DFT results

crystal	symmetry	system	theory	result
La2Pd2Cu	#12	-	r2SCAN	enthalpy of formation -0.65 eV/atom
Cu2AlGeS4	#121	-	r2SCAN	Cu 3d partial density of states at the Fermi level per eV per Cu atom 0.17; Al 3p partial density of states at the Fermi level per eV per Al atom 0.084; Ge 4s partial density of states at the Fermi level per eV per Ge atom 0.54; Ge 4p partial density of states at the Fermi level per eV per Ge atom 0.066; S 3p partial density of states at the Fermi level per eV per S atom 0.33
Pb2YNpO6	#14	neptunium-237 Mössbauer spectra	r2SCAN	Np IS vs. NpAl2 -37 mm/s
La2Pt8Sn	#38	-	r2SCAN	imaginary part of the interband dielectric function at 0.5 eV 55; imaginary part of the interband dielectric function at 0.75 eV 54; imaginary part of the interband dielectric function at 1 eV 42; imaginary part of the interband dielectric function at 1.25 eV 39; imaginary part of the interband dielectric function at 1.5 eV 34; imaginary part of the interband dielectric function at 2 eV 20